Computed values

orthorhombic Ba2LiSi3 (space group Fddd), electrons as charge carriers | r2SCAN + spin-orbit coupling (remark: The undoped crystal's own electrons and holes change the coefficient by 10 μV/K or more up to 10¹⁸ per cm³ at 300 K, up to 10²⁰ at 600 K and up to 10²⁰ at 900 K, and the second set's often at heavier doping and lower temperature too. Those values hang on the gap, and on giving electrons and holes the same relaxation time. r2SCAN usually makes a gap too narrow. HSE06 gives these bands a gap of 0.34 eV) | highest power factor over relaxation time (300 K) 13 ×10¹⁰ W/(m K² s) | highest power factor over relaxation time (600 K) 23 ×10¹⁰ W/(m K² s) | highest power factor over relaxation time (900 K) 27 ×10¹⁰ W/(m K² s)
In2SiTe (space group I-42d), holes | HSE06 + spin-orbit coupling | highest power factor over relaxation time (300 K) 6.2 ×10¹⁰ W/(m K² s) | highest power factor over relaxation time (600 K) 22 ×10¹⁰ W/(m K² s) | highest power factor over relaxation time (900 K) 46 ×10¹⁰ W/(m K² s)
triclinic P4Ru, electrons as charge carriers | r2SCAN + spin-orbit coupling (remark: The undoped crystal's own electrons and holes change the coefficient by 10 μV/K or more up to 10¹⁸ per cm³ at 900 K, and the second set's often at heavier doping and lower temperature too. Those values hang on the gap, and on giving electrons and holes the same relaxation time. r2SCAN usually makes a gap too narrow. HSE06 gives these bands a gap of 1.92 eV) | highest power factor over relaxation time (300 K) 14 ×10¹⁰ W/(m K² s) | highest power factor over relaxation time (600 K) 34 ×10¹⁰ W/(m K² s) | highest power factor over relaxation time (900 K) 49 ×10¹⁰ W/(m K² s)
BaO4W-II, holes in the valence band | HSE06 + spin-orbit coupling (remark: The holes are so heavy that they may hop rather than move in bands, which the calculation assumes) | highest power factor over relaxation time (300 K) 3.7 ×10¹⁰ W/(m K² s)
orthorhombic Ag3LiO2 (space group Ibam), electrons as charge carriers | r2SCAN + spin-orbit coupling (remark: The undoped crystal's own electrons and holes change the coefficient by 10 μV/K or more up to 10¹⁸ per cm³ at 900 K, and the second set's often at heavier doping and lower temperature too. Those values hang on the gap, and on giving electrons and holes the same relaxation time. r2SCAN usually makes a gap too narrow. HSE06 gives these bands a gap of 1.83 eV) | highest power factor over relaxation time (300 K) 4.6 ×10¹⁰ W/(m K² s) | highest power factor over relaxation time (600 K) 12 ×10¹⁰ W/(m K² s) | highest power factor over relaxation time (900 K) 22 ×10¹⁰ W/(m K² s)
trigonal HfMo2O8 (space group P-3m1), electrons as charge carriers | r2SCAN + spin-orbit coupling | highest power factor over relaxation time (300 K) 9.2 ×10¹⁰ W/(m K² s) | highest power factor over relaxation time (600 K) 27 ×10¹⁰ W/(m K² s) | highest power factor over relaxation time (900 K) 42 ×10¹⁰ W/(m K² s)
monoclinic Bi2S3 (space group C2/m), holes in the valence band | r2SCAN + spin-orbit coupling (remark: The undoped crystal's own electrons and holes change the coefficient by 10 μV/K or more up to 10¹⁹ per cm³ at 600 K and up to 10²⁰ at 900 K, and the second set's often at heavier doping and lower temperature too. Those values, of which some even have their sign reversed, hang on the gap, and on giving electrons and holes the same relaxation time. r2SCAN usually makes a gap too narrow. HSE06 gives these bands a gap of 0.62 eV) | highest power factor over relaxation time (300 K) 6.0 ×10¹⁰ W/(m K² s) | highest power factor over relaxation time (600 K) 15 ×10¹⁰ W/(m K² s)
P-AuBr, holes in the valence band | HSE06 + spin-orbit coupling | highest power factor over relaxation time (300 K) 26 ×10¹⁰ W/(m K² s) | highest power factor over relaxation time (600 K) 54 ×10¹⁰ W/(m K² s) | highest power factor over relaxation time (900 K) 79 ×10¹⁰ W/(m K² s)
tetragonal AlGeLa (space group I4_1md), holes in the valence band | HSE06 + spin-orbit coupling | highest power factor over relaxation time (300 K) 23 ×10¹⁰ W/(m K² s) | highest power factor over relaxation time (600 K) 52 ×10¹⁰ W/(m K² s) | highest power factor over relaxation time (900 K) 58 ×10¹⁰ W/(m K² s)
tetragonal BaHfN2 (space group P4/nmm), electrons as charge carriers | HSE06 + spin-orbit coupling | highest power factor over relaxation time (with a coefficient of at least 100 microvolt per K, 600 K) 15 ×10¹⁰ W/(m K² s) | highest power factor over relaxation time (with a coefficient of at least 100 microvolt per K, 900 K) 30 ×10¹⁰ W/(m K² s)
tetragonal InLiO2, electrons as charge carriers | HSE06 + spin-orbit coupling | highest power factor over relaxation time (300 K) 2.3 ×10¹⁰ W/(m K² s) | highest power factor over relaxation time (600 K) 6.4 ×10¹⁰ W/(m K² s) | highest power factor over relaxation time (900 K) 12 ×10¹⁰ W/(m K² s)
Be(OH)2 (space group P212121), electrons | r2SCAN + spin-orbit coupling | highest power factor over relaxation time (300 K) 3.0 ×10¹⁰ W/(m K² s) | highest power factor over relaxation time (600 K) 8.5 ×10¹⁰ W/(m K² s) | highest power factor over relaxation time (900 K) 15 ×10¹⁰ W/(m K² s)
rhombohedral AgF6Ta (space group R-3), holes in the valence band | HSE06 + spin-orbit coupling (remark: The holes are so heavy that they may hop rather than move in bands, which the calculation assumes) | highest power factor over relaxation time (300 K) 19 ×10¹⁰ W/(m K² s) | highest power factor over relaxation time (600 K) 16 ×10¹⁰ W/(m K² s) | highest power factor over relaxation time (900 K) 13 ×10¹⁰ W/(m K² s)
cubic S4TaTl3 (space group I-43m), electrons as charge carriers | r2SCAN + spin-orbit coupling | highest power factor over relaxation time (with a coefficient of at least 100 microvolt per K, 300 K) 4.1 ×10¹⁰ W/(m K² s) | highest power factor over relaxation time (with a coefficient of at least 100 microvolt per K, 600 K) 18 ×10¹⁰ W/(m K² s)
tetragonal Cu2MoSe4 (space group I-42m), holes in the valence band | HSE06 + spin-orbit coupling | highest power factor over relaxation time (with a coefficient of at least 100 microvolt per K, 300 K) 8.3 ×10¹⁰ W/(m K² s)
triclinic Ag2BaGeSSe3 (space group P1), holes in the valence band | r2SCAN + spin-orbit coupling (remark: The undoped crystal's own electrons and holes change the coefficient by 10 μV/K or more up to 10¹⁹ per cm³ at 900 K, and the second set's often at heavier doping and lower temperature too. Those values hang on the gap, and on giving electrons and holes the same relaxation time. r2SCAN usually makes a gap too narrow. HSE06 gives these bands a gap of 1.13 eV) | highest power factor over relaxation time (300 K) 2.7 ×10¹⁰ W/(m K² s) | highest power factor over relaxation time (600 K) 7.5 ×10¹⁰ W/(m K² s) | highest power factor over relaxation time (900 K) 13 ×10¹⁰ W/(m K² s)
monoclinic Cu2S5Sr2Zr (space group C2/m), electrons as charge carriers | HSE06 + spin-orbit coupling | highest power factor over relaxation time (300 K) 5.4 ×10¹⁰ W/(m K² s) | highest power factor over relaxation time (600 K) 16 ×10¹⁰ W/(m K² s) | highest power factor over relaxation time (900 K) 24 ×10¹⁰ W/(m K² s)
tetragonal Cd2MgTe4Zn (space group I-4), electrons as charge carriers | r2SCAN + spin-orbit coupling | highest power factor over relaxation time (300 K) 1.4 ×10¹⁰ W/(m K² s) | highest power factor over relaxation time (600 K) 5.6 ×10¹⁰ W/(m K² s) | highest power factor over relaxation time (900 K) 14 ×10¹⁰ W/(m K² s)
rhombohedral ordered GeTe0.75Se0.25 (space group R3m), electrons as charge carriers | HSE06 + spin-orbit coupling | highest power factor over relaxation time (300 K) 9.9 ×10¹⁰ W/(m K² s) | highest power factor over relaxation time (600 K) 41 ×10¹⁰ W/(m K² s) | highest power factor over relaxation time (900 K) 88 ×10¹⁰ W/(m K² s)
orthorhombic N8Si6Sr (space group Imm2), holes in the valence band | r2SCAN + spin-orbit coupling | highest power factor over relaxation time (300 K) 24 ×10¹⁰ W/(m K² s) | highest power factor over relaxation time (600 K) 37 ×10¹⁰ W/(m K² s) | highest power factor over relaxation time (900 K) 42 ×10¹⁰ W/(m K² s)
tetragonal Ag2CdSnTe4 (space group I-42m), holes in the valence band | HSE06 + spin-orbit coupling | highest power factor over relaxation time (with a coefficient of at least 100 microvolt per K, 300 K) 4.9 ×10¹⁰ W/(m K² s) | highest power factor over relaxation time (with a coefficient of at least 100 microvolt per K, 900 K) 30 ×10¹⁰ W/(m K² s)
Sr3MgPtO6 (space group R-3c), holes | r2SCAN + spin-orbit coupling (remark: The holes are so heavy that they may hop rather than move in bands, which the calculation assumes) | highest power factor over relaxation time (300 K) 7.5 ×10¹⁰ W/(m K² s) | highest power factor over relaxation time (600 K) 6.1 ×10¹⁰ W/(m K² s) | highest power factor over relaxation time (900 K) 4.9 ×10¹⁰ W/(m K² s)
orthorhombic BiCuSe2 (space group Pnma), electrons as charge carriers | HSE06 + spin-orbit coupling | highest power factor over relaxation time (300 K) 24 ×10¹⁰ W/(m K² s) | highest power factor over relaxation time (600 K) 51 ×10¹⁰ W/(m K² s) | highest power factor over relaxation time (900 K) 69 ×10¹⁰ W/(m K² s)
tetragonal MgSe4SnZn (space group I-4), electrons as charge carriers | r2SCAN + spin-orbit coupling | highest power factor over relaxation time (with a coefficient of at least 100 microvolt per K, 300 K) 1.8 ×10¹⁰ W/(m K² s) | highest power factor over relaxation time (with a coefficient of at least 100 microvolt per K, 600 K) 5.2 ×10¹⁰ W/(m K² s) | highest power factor over relaxation time (with a coefficient of at least 100 microvolt per K, 900 K) 24 ×10¹⁰ W/(m K² s)